DFT results

| Compound | Functional | Remark | κ at 300 K in the Allen-Feldman model [W m⁻¹ K⁻¹] | Thermal diffusivity κ/(ρc) at 300 K [mm²/s] |
|---|---|---|---|---|
| amorphous Sn46In27Zr27 oxide | r2SCAN+rVV10 | a learned potential made the glass; this method failed its lab check; its conductivities tend to be low | 0.860 | 0.350 |
| amorphous Al94Mg6 oxynitride with 50% N | r2SCAN+rVV10 | a learned potential made the glass; this method failed its lab check; its conductivities tend to be low | 1.51 | 0.645 |
| amorphous C–H (66.7 at.% C and 33.3 at.% H, ρ = 1.8 g/cm³) | r2SCAN+rVV10 | a learned potential made the glass; this method failed its lab check; its conductivities tend to be low | 1.08 | 0.634 |
| amorphous Si60H30C10 at 1.992 g/cm³ | r2SCAN+rVV10 | a learned potential made the glass; the alloy has partly unmixed; this method failed its lab check; its conductivities tend to be low | 0.548 | 0.322 |